formula, symmetry, functional, result
Pb₂SnMgS₄, "P-1, #2", HSE06 hybrid DFT, unit cell volume (8 atoms) 191.1 Å³
Ni₂GaAl₂, "P-3m1, #164", r2SCAN meta-GGA, unit cell volume 67.75 Å³; number of atoms in the cell 5
Mg₆PtGa₂, "P-62m, #189", r2SCAN meta-GGA, cell volume 171.5 Å³; number of formula units Z 1
Cr₂Ru₅, "C2/c, #15", r2SCAN meta-GGA, cell volume V (Z = 4) 373.5 Å³; volume per atom 13.34 Å³
orthorhombic NiGe, Pnma, r2SCAN+rVV10, unit cell volume (8 atoms) 105.2 Å³
GeGaBiSe, P3m1, MACE-MPA-0+D3(BJ) (machine-learned potential), volume of the unit cell (Z = 1) 112.0 Å³
TiPtAuCu, I-4m2, GGA-PBEsol, conventional cell volume (8 atoms) 116.0 Å³; volume per atom 14.50 Å³
Mn₄Ni₃As₄, "P-43m, #215", r2SCAN meta-GGA, cell volume 168.7 Å³; number of formula units Z 1; volume per atom 15.34 Å³
TiVO₄, "Pmm2, #25", r2SCAN+rVV10, volume of the conventional unit cell 65.58 Å³; number of atoms in the cell 6
Cu3In2GaSe6, C2, r2SCAN+rVV10, cell volume 1117 Å³; number of formula units Z 4
NbRuGe, P-6m2, rev-vdW-DF2, unit cell volume (Z = 1) 47.04 Å³; volume per atom 15.68 Å³
niobium phosphide, "I4₁md, #109", DFT-LDA, conventional cell volume (8 atoms) 123.0 Å³
Na₂TlGaBr₄, "P2/m, #10", r2SCAN+rVV10, unit cell volume 234.9 Å³; number of formula units Z 1; volume per atom 29.36 Å³
Ga₅AlP₂As₄, "R3, #146", GFN1-xTB (tight binding), cell volume (hexagonal axes) 830.0 Å³; number of atoms in the cell 36; volume per atom 23.06 Å³
Zr₂SiN₄, "Cc, #9", SevenNet-0 (machine-learned potential), unit cell volume (28 atoms) 344.1 Å³
Ca₄HfN₄, "P-1, #2", PET-OMat-S (machine-learned potential), conventional cell volume (18 atoms) 307.1 Å³
LaIn₂AuO₆, "P-1, #2", GGA-PBEsol, volume of the unit cell (Z = 1) 137.0 Å³; volume per atom 13.70 Å³
B2 RuGa, "Pm-3m, #221", PW91, volume of the conventional unit cell 28.07 Å³; number of atoms in the cell 2
AgTlS₂, "P-4m2, #115", GGA-PBEsol, unit cell volume 99.58 Å³; number of formula units Z 1
ZnInSn, "P4/nmm, #129", GGA-PBEsol, unit cell volume (6 atoms) 141.1 Å³
V₃PtN, "C2/m, #12", PET-OMAD-S (machine-learned potential), unit cell volume (Z = 4) 233.6 Å³
ErPt, "Pnma, #62", r2SCAN meta-GGA, unit cell volume (Z = 4) 169.5 Å³
WBS3, R3m, HSE06+D3, unit-cell volume (hexagonal axes) 459.6 Å³; number of formula units Z 6
WO3, Pm-3m, DFT-LDA, unit cell volume 53.31 Å³; number of atoms in the cell 4; volume per atom 13.33 Å³
Ge₂ZrTiO₆, "Amm2, #38", MACE-MPA-0 (machine-learned potential), unit cell volume 276.7 Å³; number of formula units Z 2; volume per atom 13.83 Å³
Hf₂RhNi, "P4/mmm, #123", vdW-DF-cx, cell volume V (4 atoms) 65.25 Å³
InAlCl6, C2, r2SCAN+D3(BJ), unit cell volume 391.3 Å³; number of atoms in the cell 16
Ca₂PtSe, "R-3m, #166", GGA-PBEsol, unit cell volume (hexagonal axes) 293.7 Å³; number of atoms in the cell 12; volume per atom 24.48 Å³
BaScPd₂Ga₂, "P-3m1, #164", SCAN+rVV10, unit cell volume 129.5 Å³; number of atoms in the cell 6
V₉CrFe₂Ga₄, "Pm, #6", GGA-PBE, cell volume V (Z = 1) 208.6 Å³; volume per atom 13.04 Å³
GdNiO₂, "R-3m, #166", GGA-PBEsol, "unit cell volume (hexagonal axes, 12 atoms) 186.7 Å³"
Sn4SSeTe2, Pmm2, PET-MAD-S 1.6 (machine-learned potential), unit-cell volume 238.7 Å³; number of formula units Z 1